With SevenNet-l3i5 (machine-learned potential), we obtain for ilmenite-type GeMnO3 (space group R-3) (remark: not the ground state) a cell volume (hexagonal axes) of 327.4 Å³ and a number of atoms in the cell of 30.